In2SbN (P-4m2); PBEsol; unit-cell volume: 94.36 Å³; number of atoms in the cell: 4
manganese(II) tellurite (Pnma, no. 62); r2SCAN; unit cell volume: 259.0 Å³; number of atoms in the cell: 20
BaAg2O2 (P-3m1); r²SCAN+rVV10; unit cell volume: 84.65 Å³; number of formula units Z: 1
Lu2TiO5 (Cmcm); PBEsol; unit cell volume: 438.9 Å³; number of formula units Z: 4; volume per atom: 13.72 Å³
tetragonal scheelite BiVO4 (I41/a); r²SCAN+U+rVV10; unit-cell volume: 301.7 Å³; number of atoms in the cell: 24
barium yttrium tantalate (Fm3̄m, no. 225); r²SCAN+rVV10; volume of the unit cell (Z = 4): 599.6 Å³; volume per atom: 14.99 Å³
Sc₃Pb₂ intermetallic (R3̄m, no. 166); r²SCAN-L; unit-cell volume (hexagonal axes): 802.5 Å³; number of atoms in the cell: 30
ZnZrBi intermetallic (P4/nmm, no. 129); HSE06; conventional cell volume: 136.2 Å³; number of atoms in the cell: 6
Be₅Cu₄Li₆S₂₀Sn₄Ti (I4̄, no. 82); HSE06; unit cell volume (80 atoms): 1516 Å³; volume per atom: 18.95 Å³
CoCu₅Sn₆ intermetallic (R3̄, no. 148); PBE; volume of the unit cell (hexagonal axes, 36 atoms): 677.7 Å³; volume per atom: 18.83 Å³
Ga₂NP (P3m1, no. 156); PET-OMAD-S (machine-learned potential); conventional cell volume: 185.5 Å³; number of atoms in the cell: 12
barium copper nitride (Ba₄CuN₃) (P2₁/c, no. 14); r2SCAN; cell volume (16 atoms): 401.6 Å³
barium calcium bismuth oxide (Ba₂CaBiO₆) (Fm3̄m, no. 225); r2SCAN; unit cell volume (Z = 4): 648.0 Å³
chalcopyrite zinc silicon diphosphide; PBEsol; unit cell volume: 299.7 Å³; number of formula units Z: 4
Ga4Al2N5P (P3m1); PBE; conventional cell volume (Z = 1): 151.7 Å³
AlAs₆B₂GaIn₂ (Cm, no. 8); PBEsol; unit-cell volume (24 atoms): 502.1 Å³